First-principles data

Task: estimate the DFT (r2SCAN) result for SrCaAu4 in P6/mmm.
Answer: imaginary part of the dielectric constant due to interband transitions at 3 eV 8.3 and imaginary part of the dielectric constant due to interband transitions at 5 eV 4.2